Computed values

PET-OMat-S (machine-learned potential) run on CdAu2SiTe4 in I-4 finished: ΔEf = -0.13 eV atom⁻¹
DFT-r2SCAN run on CaMg2In2N4 in Cm finished: ΔEf = -0.54 eV atom⁻¹